compound; space group; case; theory; relative coherence contribution to the lattice thermal conductivity at 300 K (BTE, machine-learned potential) [%]; four-phonon scattering rate normalized to the total rate for heat-carrying phonons at 300 K (BTE with MLP force constants) [%]; phonon mean free path at 50% cumulative lattice thermal conductivity at 300 K (BTE, machine-learning potential) [nm]; a-axis lattice thermal conductivity at 300 K (BTE, machine-learned potential) [W/mK]; bb component of the lattice thermal conductivity tensor at 300 K (BTE with MLIP force constants) [W/mK]; phonon thermal conductivity along the c axis at 300 K from the BTE with an ML potential [W/mK]
SrCaS₂; R3̄m, #166; temperature: 300; Boltzmann equation in PET-MAD, on a structure that the potential relaxed and DFT didn't; 1.29; 9.3; 22.9; 8.13; 8.13; 7.11
ScGaO₃; P6₃cm, #185; temperature: 300; Boltzmann equation in PET-MAD, on a structure that the potential relaxed and DFT didn't; 6.44; 4.3; 56.2; 11.18; 11.18; 13.18
AgGaP₄; P4₁, #76; temperature: 300; Boltzmann equation in PET-MAD, on a structure that the potential relaxed and DFT didn't; 2.06; 6.1; 139.0; 5.11; 5.11; 4.13
barium metasilicate; C2/c, #15; temperature: 300; Boltzmann equation in PET-MAD, on a structure that the potential relaxed and DFT didn't; 8.15; 5.4; 31.5; 2.34; 2.42; 2.59
CuRhO₂; P6₃/mmc, #194; temperature: 300, grain: 50; Boltzmann equation in PET-MAD, on a structure that the potential relaxed and DFT didn't; 0.29; 13.7; 93.4; 59.23; 59.23; 54.04